First-principles data

NaBaNbS4 (I-4) | r2SCANh | cell volume V (14 atoms): 397.5 Å³
BaCu (P6$_{3}$/mmc) | optB88-vdW | cell volume V: 272.6 Å³ | number of formula units Z: 4 | volume per atom: 34.07 Å³